DFT results

1. orthorhombic BaPb2S4Sn (space group Imma, orthorhombic): r2SCAN+rVV10 electric field gradient Vzz at Ba 1.96 ×10²¹ V/m², Ba-site field-gradient asymmetry parameter 0.45, Ba quadrupolar coupling magnitude 11.2 MHz, position of the highest-frequency peak in the barium NQR spectrum 5.78 MHz, electric field gradient Vzz at Sn -0.99 ×10²¹ V/m², Sn-site field-gradient asymmetry parameter 0.04
2. trigonal F6Na2Se (space group P-31m, trigonal): r²SCAN me* (∥ ab) 1.7 m0, electron effective mass along [001] 2.1 m0
3. orthorhombic GaInTe3 (space group Cmc2_1, orthorhombic), uniaxially strained by +1.5% along [100]: rVV10 softest optical mode frequency at q = 0 (negative if unstable) 21.92 cm⁻¹
4. orthorhombic CaPdPt (space group Imma, orthorhombic): r²SCAN lightness (L*) 80, CIE a* 4, CIELAB b* 6, chroma (C*ab) 8